Within DFT (PBE), Cd2ZnSe3 in No. 119 is found to have a unit-cell volume (12 atoms) of 331.5 Å³.
Within DFT (r2SCAN), KIrIn5 in P4/mmm is found to have a unit-cell volume (7 atoms) of 172.9 Å³.
FeCo2 in P-3m1 was studied in DFT (r2SCAN), where its unit-cell volume equals 33.42 Å³ and its number of atoms in the cell equals 3.
Sc11Mg4Hf5As20 in I4/m was studied in DFT (r2SCAN), where its unit-cell volume equals 1634 Å³ and its number of atoms in the cell equals 80.
HfTaC2 in No. 166 was studied in DFT (PBEsol), where its unit-cell volume (hexagonal axes) equals 138.9 Å³ and its number of formula units Z equals 3.
Within r2SCANh, D03 Mn3Si is found to have a unit-cell volume of 223.2 Å³ and a number of formula units Z of 4.
Rb4F3Br in No. 47 was studied in DFT (PBEsol), where its unit-cell volume equals 217.4 Å³ and its number of atoms in the cell equals 8.
Cs5GeSbAs2 in No. 62 was studied in hybrid DFT (HSE06), where its unit-cell volume equals 1579 Å³ and its number of formula units Z equals 4.
Ca8Pt2Zn in No. 8 was studied in DFT (r2SCAN), where its unit-cell volume (22 atoms) equals 675.6 Å³.
trigonal Te in No. 152 was studied in PBE+D3(BJ), where its unit-cell volume equals 96.16 Å³ and its number of atoms in the cell equals 3.
Within r2SCAN+rVV10, Ni3Cu in No. 139 is found to have a unit-cell volume (8 atoms) of 84.73 Å³.
Within vdW-DF-cx, NbS2F in No. 38 is found to have a unit-cell volume of 384.3 Å³ and a number of atoms in the cell of 16.
Nb2Ga3 in No. 63 was studied in DFT (PBEsol), where its unit-cell volume equals 322.0 Å³, its number of atoms in the cell equals 20 and its volume per atom equals 16.10 Å³.
Cd5S3SeTe in R3m was studied in Stillinger-Weber (force field), where its unit-cell volume (hexagonal axes) equals 811.1 Å³, its number of formula units Z equals 3 and its volume per atom equals 27.04 Å³.
MgCd3Se2Te2 in No. 156 was studied in AM05, where its unit-cell volume equals 251.0 Å³, its number of formula units Z equals 1 and its volume per atom equals 31.37 Å³.
BaSrZrPbO6 in No. 25 was studied in DFT (PBE), where its unit-cell volume equals 154.3 Å³ and its number of atoms in the cell equals 10.